crystal & space group & method & ΔE_hull [meV per atom] & mass density [g/cc] \\
\hline
CrTiBr₆ (chromium titanium bromide) & C2/c, No. 15 & r2SCAN+U+rVV10 & 6 & 4.32 \\